Computed values

orthorhombic BaC$_{2}$Ca$_{2}$F$_{2}$O$_{6}$ (Cmcm) by r2SCAN => vibrational entropy (50 K) 18 J/(mol K), vibrational entropy (100 K) 72 J/(mol K), vibrational entropy (200 K) 181 J/(mol K), vibrational entropy (298 K) 264 J/(mol K), vibrational entropy (600 K) 442 J/(mol K), vibrational entropy (1000 K) 593 J/(mol K)